Compound; Space group; System; Method; Result
breithauptite (NiSb); P63/mmc; +3% uniaxial strain along [0001], other dimensions held; LDA; "DOS near E_F (about ±0.2 eV) 0.468 states/eV per atom; average band velocity magnitude at E_F 6.555 10⁵ m/s; ΔE vs. the undeformed cell 9.126 meV/atom; uniaxial stress (tension positive) 5.929 GPa"
gallium (Ga); Cmce, orthorhombic; 20 GPa; revPBE; DOS near E_F (about ±0.2 eV) 0.140 states/eV per atom